Calculated properties

* Mo3Zn2N (molybdenum zinc nitride) (P4_132, no. 213): DFT-r2SCAN E_above_hull 33 meV per atom, atomisation energy per atom 4.31 eV atom⁻¹, DOS(E_F) 0.54 per eV per atom, bare electronic specific heat coefficient γ 7.56 mJ/(mol K²), mass density 9.26 g cm⁻³
* Ti15TaO32 (P-4m2): r2SCAN+U E_above_hull 1 meV per atom, DOS(E_F) 0.10 per eV per atom, bare electronic specific heat coefficient γ 11.0 mJ/(mol K²), mass density 4.22 g cm⁻³, SOC-corrected formation energy -3.292 eV atom⁻¹